First-principles data

Task: estimate the DFT-r2SCAN result for the (001) surface of Nb4O5 (space group #137) (terminated by 2 Nb over 5 O).
Answer: surface energy 2.16 J/m²

Task: estimate the SevenNet-l3i5 (machine-learned potential) result for the (001) surface of Ruddlesden-Popper Sr2TiO4 (space group I4/mmm) (12.5 Å film).
Answer: surface energy 0.65 J/m²

Task: estimate the DFT (LDA) result for the (100) surface of Li2O (space group #136) (film thickness 10.7 Å) (remark: doubtful: it includes the strain energy of another functional's geometry).
Answer: surface energy 1.00 J/m²

Q: What does DFT-r2SCAN give for the (0001) surface of CsTh2Te3 (space group #164)?
A: The surface energy is 0.33 J/m².

Q: What does DFT-r2SCAN give for the (100) surface of LaCuO3 (space group #204) (remark: perhaps lowered by a distortion)?
A: The surface energy is 1.46 J/m².

Q: What does DFT-r2SCAN give for the (221) surface of La2SnS5 (space group #55) (terminated by LaS over S)?
A: The surface energy is 0.59 J/m².

Task: estimate the DFT-r2SCAN result for the (001) surface of Gd2WO6 (space group P212121) (ending in O over O, O and W).
Answer: surface energy 1.17 J/m²

Task: estimate the DFT-r2SCAN result for the (103) surface of BaIn2Al2 (space group #139).
Answer: surface energy 0.65 J/m²